First-principles data

When Ag2CdGeS3Se (Cm, #8) is calculated with PET-OMat-S (machine-learned potential), the unit-cell volume (16 atoms) is 391.3 Å³ and the volume per atom is 24.46 Å³.
When BaInSnH (P3m1) is calculated with r2SCAN, the unit-cell volume (Z = 1) is 107.4 Å³.
We ran PBEsol on Ge3Sn (Fm-3m, #225) and found that its unit-cell volume (16 atoms) is 323.6 Å³.
We ran r2SCAN on HfMoP (I4/mmm, #139) and found that its unit-cell volume (Z = 4) is 192.8 Å³.
We ran r²SCAN+SOC on HfGaAs (P4/nmm, #129) and found that its unit-cell volume (Z = 2) is 112.1 Å³.
We ran r2SCAN on Ca2Hf5O12 (P-1, #2) and found that its unit-cell volume is 236.9 Å³ and its number of atoms in the cell is 19.
We ran rSCAN on Y3CuAl5 (P-62m) and found that its unit-cell volume is 182.0 Å³ and its number of formula units Z is 1.
When In2Sb7 (P-31m) is calculated with vdW-DF2, the unit-cell volume (Z = 1) is 346.2 Å³ and the volume per atom is 38.47 Å³.
We ran r2SCAN on CdInSbTe (R3m, #160) and found that its unit-cell volume (hexagonal axes) is 423.5 Å³ and its number of atoms in the cell is 12.
We ran LDA on TiZnGa (P-6m2, #187) and found that its unit-cell volume (Z = 1) is 43.04 Å³ and its volume per atom is 14.35 Å³.
We ran PBEsol on CoZnO2 (R-3m) and found that its unit-cell volume (hexagonal axes) is 112.9 Å³, its number of atoms in the cell is 12 and its volume per atom is 9.406 Å³.
We ran r2SCAN on Cu2CdSiSe4 (I-42m, #121) and found that its unit-cell volume is 358.2 Å³, its number of formula units Z is 2 and its volume per atom is 22.39 Å³.